Simulation summary

Al2La [No. 191]; DFT (r2SCAN); ΔE_hull 27 meV atom⁻¹; atomization energy per atom 4.22 eV/atom; DOS(EF) 0.52 per eV per atom; band-structure Sommerfeld coefficient γ_band 3.72 mJ/(mol K²); density ρ 4.15 g/cm³; vs measured: Al2La (Fd-3m): density = 4.74 g/cm³ (X-ray density); Al2La (cubic Laves, Fd-3m): Sommerfeld coefficient = 11.01 mJ/(mol K²) (specific heat)
InRh2Te3 [P-3m1]; DFT (r2SCAN); ΔE_hull 89 meV atom⁻¹; atomization energy per atom 3.74 eV/atom; DOS(EF) 0.64 per eV per atom; band-structure Sommerfeld coefficient γ_band 9.00 mJ/(mol K²); density ρ 8.14 g/cm³; ΔHf (incl. SOC) -0.394 eV/atom